Simulation summary

rhombohedral Cs4BeAs2 [R-3m] by SG4 => cell volume (hexagonal axes) 872.5 Å³, number of atoms in the cell 21
orthorhombic YAuAl3 [Pnma] by r2SCAN => cell volume (20 atoms) 386.6 Å³, volume per atom 19.33 Å³
NaMgNdHg [F-43m] by SevenNet-l3i5 (machine-learned potential) (remark: not the ground state) => cell volume (Z = 4) 434.3 Å³, volume per atom 27.14 Å³
AlB3P2As2 [P3m1] by PBEsol => cell volume (8 atoms) 115.4 Å³